Simulation summary

PBE gives Mg$_{6}$SiSnGe [Imm2, No. 44] a unit cell volume (Z = 2) of 417.4 Å³ and a volume per atom of 23.19 Å³.